When C15b Laves phase MgCu₄Sn is calculated with PBEsol, the unit-cell volume (Z = 4) is 338.5 Å³. We ran r2SCAN on Mn3 Ti2 Zr3 [Cm] and found that its unit-cell volume (Z = 10) is 1449 Å³. We ran r2SCAN on LaPt4CuGa2 [R-3m] and found that its unit-cell volume (hexagonal axes, 24 atoms) is 418.6 Å³ and its volume per atom is 17.44 Å³. When Cs2 Hf1 Te6 Tm2 [C2/m] is calculated with r2SCAN+rVV10, the unit-cell volume (22 atoms) is 859.8 Å³. When Al2 La1 O6 Sc1 [P3̄m1] is calculated with MACE-MPA-0 (machine-learned potential), the unit-cell volume is 120.1 Å³ and the number of atoms in the cell is 10. We ran PET-OMat-S (machine-learned potential) on Ge1 In2 S1 [R3̄m] and found that its unit-cell volume (hexagonal axes, 12 atoms) is 281.7 Å³. When As2 Ga1 In2 Sb1 [Imm2] is calculated with MACE-MPA-0 (machine-learned potential), the unit-cell volume (12 atoms) is 355.7 Å³. When B1 Ca1 La1 O4 [R3] is calculated with r2SCAN, the unit-cell volume (hexagonal axes) is 870.0 Å³, the number of formula units Z is 9 and the volume per atom is 13.81 Å³. When Rb2PdOSe [Imm2] is calculated with PET-OMat-S (machine-learned potential), the unit-cell volume (10 atoms) is 250.9 Å³ and the volume per atom is 25.09 Å³. We ran r2SCAN on wurtz-kesterite Ag₂CdSnS₄ and found that its unit-cell volume is 394.4 Å³ and its number of formula units Z is 2. We ran SevenNet-0 (machine-learned potential) on cubic SrZrO3 [Pm-3m] and found that its unit-cell volume is 73.96 Å³ and its number of atoms in the cell is 5. When Pb3SnTe4 [P4/mmm] is calculated with GFN1-xTB (tight binding), the unit-cell volume (8 atoms) is 230.9 Å³.